Simulation summary

Task: estimate the r2SCAN meta-GGA result for NASICON-type calcium titanium phosphate.
Answer: 298 K rms displacement ⟨u_c²⟩^(1/2) of calcium atoms 0.070 Å, r.m.s. amplitude of thermal vibration of Ca transverse to the c-axis at T = 298 K 0.160 Å, 298 K rms displacement ⟨u_c²⟩^(1/2) of titanium atoms 0.064 Å, r.m.s. amplitude of thermal vibration of Ti transverse to the c-axis at T = 298 K 0.069 Å, 298 K rms displacement ⟨u_c²⟩^(1/2) of phosphorus atoms 0.072 Å and r.m.s. amplitude of thermal vibration of P transverse to the c-axis at T = 298 K 0.067 Å

Q: What does r²SCAN+U give for CrCaP2O7 [P-1, #2]?
A: The electron effective mass in a direction tilted 16 degrees from the a axis is 1.5 m0, the m_e* at 24° from b is 2.0 m0 and the electron effective mass at 3° from the normal to the ab plane is 35 m0.

Q: What does r²SCAN and r²SCAN+rVV10 give for Sr4SeS3 [C2/m, #12]?
A: The ion-clamped dielectric constant is 4.41, the phonon contribution to the static permittivity is 5.84, the optical index n is 2.10, the birefringence Δn is 0.001, the electronic zero-frequency reflectivity R(0) is 0.126 and the electronic dipole polarizability is 28.4 Å³ per formula unit.

Q: What does r2SCAN meta-GGA give for VCr2Rh9 [P4/mmm]?
A: The second-order elastic constant C11 is 379 GPa, the second-order elastic constant C12 is 172 GPa, the second-order elastic constant C13 is 173 GPa, the second-order elastic constant C33 is 375 GPa, the second-order elastic constant C44 is 185 GPa and the second-order elastic constant C66 is 191 GPa.

Task: estimate the DFT-LDA result for a substitutional Mo atom in hcp silver [P63/mmc, #194] (1 in 36).
Answer: DOS near E_F (about ±0.4 eV) 0.370 states/eV per atom, spin polarisation of the electronic states near the Fermi level -2.22 %, total spin moment per cell 2.077 μB and largest atomic spin magnetic moment 1.922 μB

Task: estimate the HSE06+BSE result for lutetium tantalate [I-4m2, #119] (remark: doubtful).
Answer: exciton binding energy (lowest direct state) 0.558 eV, lowest optically allowed excitonic transition energy 3.961 eV and refractive index at 589 nm including excitonic effects 2.187

Q: What does r2SCAN meta-GGA give for Zn5Au2Pd2 [P-1, #2]?
A: The average Bader volume of Pd is 17.2 Å³, the average Bader volume of Au is 19.6 Å³ and the average Bader volume of Zn is 12.1 Å³.

Task: estimate the r²SCAN with HSE06 band edges result for Si on Ge's site in Cd2GeSiP4 [I-4] (in the growth that favours it most).
Answer: formation energy with the Fermi level at midgap 0.01 eV